Simulation summary

## HgMn3Cl8 in R-3m
r2SCAN+U+rVV10 results
convex hull distance ΔE_hull: 15 meV/atom
D_calc: 3.81 g/cm³
ΔHf (incl. SOC): -1.401 eV per atom

## Ho2SiAt2 in R-3m, No. 166
r2SCAN+rVV10 results
remark: 4f levels left out
convex hull distance ΔE_hull: 0.0 meV/atom
D_calc: 7.83 g/cm³
ΔHf (incl. SOC): -1.088 eV per atom

## CsCr(NH3)6(ClO4)2Cl2 in R-3, No. 148
r2SCAN+U+rVV10 results
convex hull distance ΔE_hull: 406 meV/atom
D_calc: 2.26 g/cm³

## RbLiPb2Br6 in R3, No. 146
r2SCAN+rVV10 results
convex hull distance ΔE_hull: 78 meV/atom
cohesion energy: 3.08 eV per atom
D_calc: 4.76 g/cm³
ΔHf (incl. SOC): -1.271 eV per atom

## Rb3Tl3PbCl8 in R-3m
r2SCAN+rVV10 results
convex hull distance ΔE_hull: 47 meV/atom
cohesion energy: 3.20 eV per atom
D_calc: 4.24 g/cm³
ΔHf (incl. SOC): -1.600 eV per atom

## Ac2NSBr in C2/m, No. 12
r2SCAN+rVV10 results
convex hull distance ΔE_hull: 23 meV/atom
cohesion energy: 5.56 eV per atom
D_calc: 6.84 g/cm³
ΔHf (incl. SOC): -2.146 eV per atom

## CaGe2VO7 in C2, No. 5
r2SCAN+U results
convex hull distance ΔE_hull: 63 meV/atom
D_calc: 4.33 g/cm³

## BiPdSbO6 in P-31c, No. 163
r²SCAN results
convex hull distance ΔE_hull: 0.0 meV/atom
cohesion energy: 4.05 eV per atom
D_calc: 7.46 g/cm³
ΔHf (incl. SOC): -1.099 eV per atom

## K3CeDy3S8 in R-3m, No. 166
r2SCAN+rVV10 results
remark: 4f levels left out
convex hull distance ΔE_hull: 31 meV/atom
D_calc: 4.07 g/cm³

## CaGaNpCl6 in P-31c, No. 163
r2SCAN+rVV10 results
convex hull distance ΔE_hull: 122 meV/atom
cohesion energy: 4.15 eV per atom
D_calc: 3.45 g/cm³
ΔHf (incl. SOC): -2.122 eV per atom

## C16H15ClN2OS in P-1, No. 2
r2SCAN+rVV10 results
convex hull distance ΔE_hull: 205 meV/atom
cohesion energy: 4.97 eV per atom
D_calc: 1.41 g/cm³

## Cu2Nb8O21 in C2/m
r²SCAN results
convex hull distance ΔE_hull: 12 meV/atom
cohesion energy: 6.48 eV per atom
D_calc: 5.87 g/cm³